Calculated properties

We ran r2SCAN meta-GGA on Sr₆YSc(BO₃)₆ (space group R-3) (at 600 K) and found that its cubic anharmonic force as a percentage of the harmonic force at classical thermal displacements is 19, its percentage contribution of four-phonon processes to the scattering of heat-carrying phonons is 23 and its Wigner coherence term as a percentage of total κ_L is 50. We ran r2SCAN meta-GGA on ScHfRh4Si2 (space group Amm2) and found that its E_f is -1.03 eV per atom. We ran PBEsol+DMFT on LaNiO₂ (space group P4/mmm) (-2.4% biaxial strain in the (001) plane) and found that its largest screened d-shell local moment in the paramagnetic phase is 0.632 μB, its largest instantaneous d-electron local moment is 1.081 μB and its quasi-particle mass in units of the bare band mass is 5.767. When CaY₅Ru₄ (space group P4/mmm) is calculated with r2SCAN meta-GGA, the ρλ along the worst axis is 17.7 ×10⁻¹⁶ Ω m². We ran r2SCAN+U+rVV10 on Cs₂RbNiBr₆ (space group P-3m1) and found that its electric field gradient V_zz at Br is 31.4 ×10²¹ V/m², its η_Q(Br) is 0.01, its absolute value of the nuclear quadrupole coupling constant of bromine is 234 MHz and its position of the highest-frequency peak in the bromine NQR spectrum is 117 MHz. We ran r2SCAN meta-GGA on TaReB (space group Ima2) and found that its net spin moment is 0.00 Bohr magnetons per atom. When NaNpSn₂Cl₈ (space group P-1) is calculated with r2SCAN+U, the energy above hull (E_hull) is 55 meV atom⁻¹ and the mass per unit volume is 3.57 g/cm3. When Sr₂ScGaO₅ (space group Ima2) is calculated with HSE06 hybrid DFT, the E_f is -2.91 eV per atom. We ran r2SCAN+rVV10 on C₂₆H₂₀N₄O₁₈Tb₂ (space group P-1) and found that its second-order elastic constant C44 is 10.0 GPa, its second-order elastic constant C55 is 9.3 GPa, its second-order elastic constant C66 is 10.1 GPa, its second-order elastic constant C14 is -1.3 GPa, its second-order elastic constant C15 is -2.4 GPa and its second-order elastic constant C16 is 4.1 GPa. We ran r2SCAN meta-GGA on ordered Mg₀.₇₅Zn₀.₂₅Ag₃ (space group P4/mmm) and found that its 400–700 nm absorption cross section per volume of a sphere in water in the small-particle limit is 30 μm²/μm³ and its 700–1350 nm absorption cross section per volume of a sphere in water in the small-particle limit is 0.49 μm²/μm³. We ran DFT (PBEsol) on Ba2Zn3Sn (space group Pmm2) and found that its longitudinal wave velocity of the polycrystalline aggregate is 3.252 km s⁻¹, its aggregate shear-wave velocity V_S is 1.764 km s⁻¹ and its Debye temperature from elastic constants is 190.9 K. We ran r2SCAN+rVV10 on C₃H₁₀Br₃NSn (space group P2₁) and found that its energy above hull (E_hull) is 67 meV atom⁻¹, its cohesion energy is 3.67 eV per atom, its mass per unit volume is 2.87 g/cm3 and its E_form (SOC) is -0.377 eV per atom. When CaNb2O6 (space group Pbcn) (on the r2SCAN structure) is calculated with HSE06 with spin-orbit coupling, the calculated E_gap is 5.33 eV. We ran r2SCAN meta-GGA on the (103) surface of Rh₂BeAl (space group P4/mmm) and found that its surface energy per unit area is 2.56 J/m2. When Sr5Sb3F (space group I4/mcm) is calculated with r2SCAN + SOC (remark: The undoped crystal's own electrons and holes change the coefficient by 10 μV/K or more up to 10¹⁸ per cm³ at 900 K, and the second set's often at heavier doping and lower temperature too. Those values hang on the gap, and on giving electrons and holes the same relaxation time. r2SCAN usually makes a gap too narrow. HSE06 gives these bands a gap of 0.99 eV), the undoped electrical conductivity over relaxation time at 600 K is 0.0018 ×10¹⁸ per Ω m s and the undoped electrical conductivity over relaxation time at 900 K is 0.047 ×10¹⁸ per Ω m s. When KCd₂GaO₄ (space group I-42m) is calculated with HSE06 hybrid DFT, the calculated E_gap is 2.38 eV. When a WSeS/MoSSe van der Waals heterostructure is calculated with r2SCAN+rVV10 with HSE06 band edges (remark: this method failed a lab check: barrier for holes), the valence band offset E_v(MoSSe) − E_v(WSeS) is 0.296 eV. We ran r2SCAN+rVV10 on the (211) surface of Heusler Au₂ZrIn (space group Fm-3m) and found that its work function is 4.17 eV. When Y₄AuGa₁₂ (space group Im-3m) is calculated with r2SCAN meta-GGA, the calculated E_gap is 0.00 eV. We ran r2SCAN meta-GGA on YZr₂Al (space group Cmcm) and found that its electronic DOS at the Fermi energy is 1.07 per eV per atom. We ran r2SCAN+rVV10 with HSE06 band edges on an Ag (110) contact on Sc₂Si₂O₇ (010) (remark: this method failed a lab check: a barrier's change between two metals on one substrate) and found that its electron barrier height is 2.50 eV and its hole barrier height is 3.89 eV. When RbPdPuS₃ (space group P2₁/m) is calculated with r2SCAN+rVV10, the size of the spin moment per palladium atom with spin-orbit interaction included is 0.12 μB, the size of the spin moment per plutonium atom with spin-orbit interaction included is 3.97 μB and the total m_s (with SOC) is 3.85 μB per formula unit. When P on Si's site in KSi2P3 (space group C2/c) (site 8f at 0.22 0.44 0.63) is calculated with r2SCAN with HSE06 band edges, the unpaired electron count at charge +1 is 0.00 and the unpaired electron count at charge 0 is 1. When YIrP (space group I4₁md) is calculated with r2SCAN meta-GGA, the Fermi-level DOS including spin-orbit effects is 0.48 per eV per atom and the spin-orbit-corrected cohesive energy E_coh is 5.96 eV per atom. We ran r2SCAN+rVV10 on C₁₈H₁₀Cl₂N₂O₂ (space group P-1) and found that its second-order elastic constant C24 is -3.8 GPa, its second-order elastic constant C25 is -0.2 GPa, its second-order elastic constant C26 is 20.0 GPa, its second-order elastic constant C34 is -1.8 GPa, its second-order elastic constant C35 is 10.3 GPa and its second-order elastic constant C36 is -3.3 GPa. When Cu₄Au₄Ga (space group I4/mmm) is calculated with r2SCAN meta-GGA, the Cu 3d electron count per atom (filled states) is 9.8, the Cu 3d-band center vs. E_F (occupied states) is -2.61 eV, the Au 5d electron count per atom (filled states) is 9.7, the Au 5d-band center vs. E_F (occupied states) is -4.98 eV, the Ga 4s electron count per atom (filled states) is 1.4 and the Ga 4s-band center vs. E_F (occupied states) is -7.07 eV. We ran r2SCAN meta-GGA on the Si vacancy in low quartz (silicon(IV) oxide) (remark: the host may rearrange around v_Si(-2); v_Si(-3) may not be converged) and found that its (−2/−3) defect level above the top of the valence band is 4.24 eV. We ran r2SCAN+rVV10 on Rb3K5Br8 (space group R-3m) and found that its hole effective mass m_h* in the (001) plane is 3.1 mₑ and its hole eff. mass (c direction) is 3.1 mₑ. We ran r2SCAN meta-GGA on the complex formed by Cu replacing Zn and Cl replacing O in B4 zinc monoxide and found that its binding energy of the complex ((Cl_O–Cu_Zn) (q = +1) from Cl_O (q = +1) + Cu_Zn (q = 0), positive = bound) is 0.42 eV. We ran r2SCAN+U shifted to the HSE06 gap on MnVO₃-II and found that its calculated E_onset − E_g is 0.07 eV, its threshold energy for direct absorption of 10 per micrometer is 2.50 eV, its α_dir(589 nm) is 2.4 per μm and its limiting efficiency of a 0.5-micrometre-thick solar cell based on the direct absorption spectrum is 27.7 %. When HfNi2Si2 (space group I4/mmm) (at 10 GPa) is calculated with HSE06 hybrid DFT, the softest optical mode frequency at q = 0 (negative if unstable) is 158.3 1/cm. When C₁₀H₁₆Ga₂ (space group P2₁/c) is calculated with HSE06 hybrid DFT, the calculated minimum direct band gap is 4.50 eV and the calculated energy gap including spin-orbit interaction is 4.43 eV.